Computed values

According to PBEsol, CuO2Rb5Te in P4/mmm, #123 has a conventional cell volume (9 atoms) of 288.2 Å³ and a volume per atom of 32.03 Å³.
According to HSE06+D3, Ag2CdSiTe4 in I-42m, #121 has a conventional cell volume (Z = 2) of 478.9 Å³ and a volume per atom of 29.93 Å³.
At the WC level, GeLaLuN2O2 in P3m1, #156 shows a unit cell volume of 114.2 Å³ and a number of atoms in the cell of 7.
At the r²SCAN+U level, LaCe3O4 in Pm-3m shows a volume of the conventional unit cell of 131.6 Å³ and a number of formula units Z of 1.
According to PBEsol, Co4PdSi5 in P4/m, #83 has a unit-cell volume (10 atoms) of 110.8 Å³.
At the HSE06 level, Ag2MgSeSiTe3 in Cm, #8 shows a unit cell volume of 476.1 Å³, a number of atoms in the cell of 16 and a volume per atom of 29.76 Å³.
At the HSE06 level, Cd2SSe2TeZn2 in P1, #1 shows a unit cell volume of 211.4 Å³ and a number of formula units Z of 1.
At the LDA level, fluorite-type NbH2 in Fm-3m shows a unit-cell volume (12 atoms) of 90.75 Å³.
According to PET-OMat-S+D3(BJ) (machine-learned potential), hafnium diselenide in R-3m, #166 has a unit cell volume (hexagonal axes) of 224.7 Å³, a number of atoms in the cell of 9 and a volume per atom of 24.96 Å³.
According to r²SCAN, HfO7Pu3 in Cmcm, #63 has a unit-cell volume of 623.5 Å³ and a number of atoms in the cell of 44.
At the MACE-MPA-0 (machine-learned potential) level, CuYZr in P4/nmm, #129 shows a unit cell volume (6 atoms) of 136.9 Å³.
At the RPBE level, NiSi2 in Fm-3m shows a conventional cell volume (12 atoms) of 164.9 Å³ and a volume per atom of 13.75 Å³.
According to r²SCAN+D3(BJ), WMoS3Se in Cm has a unit-cell volume of 222.9 Å³ and a number of formula units Z of 2.
At the HISS level, Ag3Ca2 in P-3m1, #164 shows a unit cell volume of 138.0 Å³ and a number of atoms in the cell of 5.
At the PET-OMat-S (machine-learned potential) level, AgIn5Te8 in C2, #5 shows a unit cell volume of 1037 Å³ and a number of formula units Z of 2.
According to LDA, strontium aluminum niobate in I4/m, #87 has a volume of the unit cell of 227.9 Å³ and a number of formula units Z of 2.
At the r²SCAN level, Cu2La3Sn4 in C2/m, #12 shows a conventional cell volume (Z = 2) of 481.4 Å³.
According to WC, AlC2PbY6 in P4/mmm, #123 has a volume of the conventional unit cell (Z = 1) of 227.2 Å³ and a volume per atom of 22.72 Å³.
At the PET-OMAD-S (machine-learned potential) level, O3SeZn4 in P-43m, #215 shows a cell volume V (Z = 1) of 111.6 Å³.
According to r²SCAN+rVV10, BiLaMn2O in Cmcm, #63 has a cell volume of 413.2 Å³, a number of formula units Z of 4 and a volume per atom of 20.66 Å³.
According to LDA, AgSiY in P-62m, #189 has a unit cell volume (9 atoms) of 169.1 Å³.
At the r²SCAN level, Y2Be2SiO7 in P-421m shows a unit cell volume of 252.2 Å³ and a number of formula units Z of 2.
According to LDA, PdNiIn2 in Fm-3m has a unit cell volume (16 atoms) of 249.1 Å³.
At the SCAN+rVV10 level, Pb2Pt3SiTi3 in P3m1, #156 shows a cell volume V (Z = 1) of 169.6 Å³.
At the PBEsol level, CdHgO2 in P63/mmc, #194 shows a volume of the unit cell of 131.6 Å³ and a number of formula units Z of 2.
According to r²SCAN+rVV10, La2GeTe in R-3m has a unit cell volume (hexagonal axes, 12 atoms) of 390.6 Å³ and a volume per atom of 32.55 Å³.
According to r²SCAN, YGaCO in R-3m has a conventional cell volume (hexagonal axes, 24 atoms) of 327.6 Å³.
At the LDA level, BaGeSrZn in R3m, #160 shows a unit cell volume (hexagonal axes, 12 atoms) of 385.3 Å³ and a volume per atom of 32.11 Å³.
At the PET-OMat-S (machine-learned potential) level, magnesium molybdate in I41/amd, #141 shows a unit cell volume of 309.6 Å³ and a number of atoms in the cell of 24.
At the r²SCAN level, Bi2SSbTe2 in P-3m1, #164 shows a unit cell volume of 177.8 Å³ and a number of formula units Z of 1.
According to r²SCAN, AsCu3Te4 in P-43m, #215 has a unit cell volume of 211.9 Å³, a number of atoms in the cell of 8 and a volume per atom of 26.49 Å³.
According to r²SCAN, BaCaSb4Sn2 in Pm, #6 has a unit cell volume of 270.8 Å³ and a number of formula units Z of 1.